Computed values

Crystal  Space group  Method  Remark  Total magnetization per formula unit [Bohr magnetons]
rock-salt MgTe  -  r2SCAN  -  0.00
AlPN2  P21  r2SCAN  -  0.00
Zn9Ir4Zr11  Cmmm  r2SCAN  -  2.24
FeCs4Te2I2  Immm  r²SCAN+rVV10  -  0.00
Mo2CaO4  Pnma  r²SCAN+U  -  0.00
WCrI2Cl4  P-1  r²SCAN+U  -  0.00
PdRu3  R-3m  r2SCAN  the magnetic order is undecided  0.30
SnIn5Sb3Te  P1  HSE06+D3  -  0.00
Bi3O2SCl3  Pm  r²SCAN+rVV10  -  0.00
Be2TeSe  P-4m2  r²SCAN+rVV10  -  0.00
TiSi2O5  P1  r²SCAN+U  the magnetic order is undecided  1.00
Mn2BiYO6  R3  r2SCAN  -  8.0
MoPt2-type VPt2  Immm  BLYP  -  0.00
Cu4Ru4Ti7  I4/mmm  PBE  -  0.00
PtMgBa  P4/nmm  r²SCAN+rVV10  -  0.00
Cs5IBr4  C2/m  rev-vdW-DF2  -  0.00
AlFeK2F7  Imma  r2SCAN  -  0.00
BiNb2Ta  I4/mmm  r2SCAN  -  0.00
Cr2O3  R-3c  r²SCAN0  -  0.00
Ru7PdGe4  P-3m1  PBEsol  another spin order may be lower  1.14
VK2RbBr6  R3  r²SCAN+U+rVV10  -  2.0
Pd3BaAs  Imma  r2SCAN  -  0.00
ThBaO3  R-3  r²SCAN+rVV10  -  0.00
TaTi2CsS6  P-62m  r2SCAN  -  0.15